## Cs3MnO4 (I-42m)
r2SCAN+U results
unit cell volume: 382.2 Å³
number of atoms in the cell: 16

## ordered Sc0.4Ga0.2Al0.4N (R-3m)
PET-MAD-S 1.6 (machine-learned potential) results
cell volume V (hexagonal axes, 30 atoms): 289.6 Å³
volume per atom: 9.652 Å³

## Ba4CuAu2 (C2/m)
r2SCAN meta-GGA results
volume of the conventional unit cell: 554.8 Å³
number of formula units Z: 2

## Bi2O3 (P-3m1)
BLYP results
unit cell volume: 83.45 Å³
number of formula units Z: 1

## AlSr2NbO6 (P4/mmm)
r2SCAN meta-GGA results
cell volume: 120.5 Å³
number of atoms in the cell: 10

## Ge4SnSiN8 (R3m)
DFT (PBE) results
conventional cell volume (hexagonal axes): 441.0 Å³
number of formula units Z: 3

## K2HgSe (Fm-3m)
r2SCAN+rVV10 results
unit-cell volume: 484.3 Å³
number of atoms in the cell: 16

## TaSiC2 (P3m1)
MACE-MPA-0 (machine-learned potential) results
unit-cell volume (Z = 3): 148.7 Å³

## Cu2ZnSnO4 (C2/m)
r2SCAN meta-GGA results
unit-cell volume: 198.8 Å³
number of formula units Z: 2

## GaS (P6_3mc)
PBE+D3(BJ) results
cell volume V (16 atoms): 344.2 Å³

## NaScSi2O6 (C2/c)
r2SCAN meta-GGA results
cell volume V: 456.0 Å³
number of formula units Z: 4

## CoMnS3 (P21/m)
r2SCAN meta-GGA results
remark: doubtful
cell volume V: 163.4 Å³
number of atoms in the cell: 10

## Sc2PdCu2 (I4/mmm)
DFT (PBEsol) results
unit cell volume (Z = 2): 157.1 Å³

## Mo3ReS8 (P-6m2)
PBE+D3(BJ) results
cell volume V (Z = 1): 206.1 Å³

## Hg6SeS2Te3 (P31m)
Stillinger-Weber (force field) results
unit cell volume: 355.5 Å³
number of atoms in the cell: 12

## stannite-type Cu2ZnGeS4
rev-vdW-DF2 results
unit cell volume (Z = 2): 301.9 Å³